DFT results

ScHf3Zr2 (P-62m, #189); Eliashberg theory (on r2SCAN's linear response, with PBEsol's spin-orbit correction); γ (r2SCAN, with SOC correction if any) 9.98 mJ/(mol K²); r2SCAN superconducting critical temperature from the anisotropic Eliashberg equations with any spin–orbit coupling (SOC) correction applied 0.0 K; electron-phonon coupling constant 0.28; Tc (isotropic Migdal–Eliashberg) 0.0 K; product λ⟨ω²⟩ of EPC constant and mean square phonon frequency in r2SCAN, with any SOC correction 70 meV²; α²F-weighted log-average phonon energy from r2SCAN, including any correction for SOC 13.9 meV